Computed values

With r2SCAN shifted to the HSE06 gap + SOC, we obtain for C8H20AgBiI5N (P-1) a n(0) of 2.08, a high-frequency dielectric constant of 4.33, a n at 589 nm of 2.31, a long-wavelength refractive-index anisotropy of 0.055, an optical anisotropy Δn (589 nm) of 0.140 and a photon energy at which the direct absorption coefficient reaches 1 μm⁻¹ of 2.54 eV.
Calculations on CaTi₂IrO₈ (Cmmm) with r2SCAN shifted to the HSE06 gap yield a n(0) of 3.16, a high-frequency dielectric constant of 9.97, a n at 589 nm of 3.26, a long-wavelength refractive-index anisotropy of 0.870, an optical anisotropy Δn (589 nm) of 1.386 and a photon energy at which the direct absorption coefficient reaches 1 μm⁻¹ of 1.39 eV.
Calculations on CsYO₂ (P6₃/mmc) with r2SCAN shifted to the HSE06 gap yield a n(0) of 1.91, a high-frequency dielectric constant of 3.65, a n at 589 nm of 1.95, a long-wavelength refractive-index anisotropy of 0.042, an optical anisotropy Δn (589 nm) of 0.041 and an Abbe no. of 38.
With r2SCAN+U shifted to the HSE06 gap, we obtain for BaAcFeO₄ (I4mm) a n(0) of 2.12, a high-frequency dielectric constant of 4.50, a n at 589 nm of 2.19, a long-wavelength refractive-index anisotropy of 0.007, an optical anisotropy Δn (589 nm) of 0.005 and an Abbe no. of 22.
Calculations on DyHoTm₂N₄ (P2/m) with r2SCAN shifted to the HSE06 gap yield a n(0) of 3.01, a high-frequency dielectric constant of 9.05, a n at 589 nm of 2.97, a long-wavelength refractive-index anisotropy of 0.003, an optical anisotropy Δn (589 nm) of 0.006 and a photon energy at which the direct absorption coefficient reaches 1 μm⁻¹ of 1.31 eV.
Calculations on Ba₃TiAs₄ (Pnma) with r2SCAN+rVV10 shifted to the HSE06 gap yield a n(0) of 3.26, a high-frequency dielectric constant of 10.7, a n at 589 nm of 3.80, a long-wavelength refractive-index anisotropy of 0.180, an optical anisotropy Δn (589 nm) of 0.204 and a photon energy at which the direct absorption coefficient reaches 1 μm⁻¹ of 1.16 eV.
Calculations on Gd₂ZnO₄ (C2/m) with r2SCAN shifted to the HSE06 gap yield a n(0) of 1.95, a high-frequency dielectric constant of 3.79, a n at 589 nm of 1.98, a long-wavelength refractive-index anisotropy of 0.031, an optical anisotropy Δn (589 nm) of 0.033 and an Abbe no. of 39.
Calculations on AgCoS2 (P63/mmc) with r2SCAN shifted to the HSE06 gap yield a n(0) of 3.17, a high-frequency dielectric constant of 10.1, a n at 589 nm of 3.76, a long-wavelength refractive-index anisotropy of 0.022, an optical anisotropy Δn (589 nm) of 0.100 and a photon energy at which the direct absorption coefficient reaches 1 μm⁻¹ of 2.31 eV.
Calculations on ordered Ba₀.₂Ca₀.₈Te (C2/m) with r2SCAN+rVV10 shifted to the HSE06 gap yield a n(0) of 2.42, a high-frequency dielectric constant of 5.85, a n at 589 nm of 2.61, a long-wavelength refractive-index anisotropy of 0.006, an optical anisotropy Δn (589 nm) of 0.010 and a photon energy at which the direct absorption coefficient reaches 1 μm⁻¹ of 3.06 eV.
Calculations on Cs₂YNpS₄ (P2/m) with r2SCAN+rVV10 shifted to the HSE06 gap yield a n(0) of 2.25, a high-frequency dielectric constant of 5.04, a n at 589 nm of 2.51, a long-wavelength refractive-index anisotropy of 0.191, an optical anisotropy Δn (589 nm) of 0.437 and a photon energy at which the direct absorption coefficient reaches 1 μm⁻¹ of 1.93 eV.
With r2SCAN shifted to the HSE06 gap, we obtain for HoOCl (P4/nmm) a n(0) of 1.98, a high-frequency dielectric constant of 3.90, a n at 589 nm of 2.01, a long-wavelength refractive-index anisotropy of 0.042, an optical anisotropy Δn (589 nm) of 0.044 and an Abbe no. of 47.
With r2SCAN shifted to the HSE06 gap, we obtain for KLiCd₃O₄ (Cm) a n(0) of 2.01, a high-frequency dielectric constant of 4.04, a n at 589 nm of 2.30, a long-wavelength refractive-index anisotropy of 0.067, an optical anisotropy Δn (589 nm) of 0.106 and a photon energy at which the direct absorption coefficient reaches 1 μm⁻¹ of 2.07 eV.
With r2SCAN+U shifted to the HSE06 gap, we obtain for MnHfO₄ (P2/c) a n(0) of 2.38, a high-frequency dielectric constant of 5.66, a n at 589 nm of 2.49, a long-wavelength refractive-index anisotropy of 0.132, an optical anisotropy Δn (589 nm) of 0.150 and an Abbe no. of 17.
Calculations on TlTaO₃ (P3̄1c) with r2SCAN shifted to the HSE06 gap + SOC yield a n(0) of 2.20, a high-frequency dielectric constant of 4.85, a n at 589 nm of 2.30, a long-wavelength refractive-index anisotropy of 0.051, an optical anisotropy Δn (589 nm) of 0.058 and an Abbe no. of 17.
Calculations on C₅H₄N₂O₃S₂ (P1̄) with r2SCAN+rVV10 shifted to the HSE06 gap yield a n(0) of 1.96, a high-frequency dielectric constant of 3.84, a n at 589 nm of 2.04, a long-wavelength refractive-index anisotropy of 0.571, an optical anisotropy Δn (589 nm) of 0.680 and an Abbe no. of 14.
Calculations on Na₂Rh₂TiO₆ (C2/m) with r2SCAN shifted to the HSE06 gap yield a n(0) of 2.22, a high-frequency dielectric constant of 4.94, a n at 589 nm of 2.33, a long-wavelength refractive-index anisotropy of 0.392, an optical anisotropy Δn (589 nm) of 0.480 and an Abbe no. of 14.
With r2SCAN shifted to the HSE06 gap, we obtain for Fr4Pd(PO4)2 (P-1) a n(0) of 1.68, a high-frequency dielectric constant of 2.83, a n at 589 nm of 1.70, a long-wavelength refractive-index anisotropy of 0.113, an optical anisotropy Δn (589 nm) of 0.133 and an Abbe no. of 42.
With r2SCAN shifted to the HSE06 gap, we obtain for RbReO₄ (I4₁/a) a n(0) of 1.79, a high-frequency dielectric constant of 3.21, a n at 589 nm of 1.83, a long-wavelength refractive-index anisotropy of 0.004, an optical anisotropy Δn (589 nm) of 0.004 and an Abbe no. of 32.
With r2SCAN shifted to the HSE06 gap, we obtain for brannerite-type ZnV₂O₆ a n(0) of 2.30, a high-frequency dielectric constant of 5.31, a n at 589 nm of 2.41, a long-wavelength refractive-index anisotropy of 0.223, an optical anisotropy Δn (589 nm) of 0.256 and an Abbe no. of 17.
Calculations on Na₂ZrMo₃O₁₂ (C2/c) with r2SCAN shifted to the HSE06 gap yield a n(0) of 2.12, a high-frequency dielectric constant of 4.50, a n at 589 nm of 2.19, a long-wavelength refractive-index anisotropy of 0.079, an optical anisotropy Δn (589 nm) of 0.087 and an Abbe no. of 24.
With r2SCAN+rVV10 shifted to the HSE06 gap, we obtain for Rb₂ThI₅Br (I4mm) a n(0) of 1.95, a high-frequency dielectric constant of 3.81, a n at 589 nm of 2.03, a long-wavelength refractive-index anisotropy of 0.019, an optical anisotropy Δn (589 nm) of 0.024 and an Abbe no. of 16.
With r2SCAN+rVV10 shifted to the HSE06 gap, we obtain for C3H10N2O5 (Pna21) a n(0) of 1.58, a high-frequency dielectric constant of 2.49, a n at 589 nm of 1.59, a long-wavelength refractive-index anisotropy of 0.136, an optical anisotropy Δn (589 nm) of 0.143 and an Abbe no. of 60.
Calculations on YZr₃F₁₅ (P1̄) with r2SCAN shifted to the HSE06 gap yield a n(0) of 1.55, a high-frequency dielectric constant of 2.40, a n at 589 nm of 1.56, a long-wavelength refractive-index anisotropy of 0.017, an optical anisotropy Δn (589 nm) of 0.017 and an Abbe no. of 78.
Calculations on GaP2O6F (C2/c) with r2SCAN shifted to the HSE06 gap yield a n(0) of 1.55, a high-frequency dielectric constant of 2.41, a n at 589 nm of 1.56, a long-wavelength refractive-index anisotropy of 0.035, an optical anisotropy Δn (589 nm) of 0.036 and an Abbe no. of 82.